Calculated properties

SbAlP2 in P-4m2
functional: MACE-MPA-0 (machine-learned potential)
volume of the unit cell: 98.65 Å³
number of atoms in the cell: 4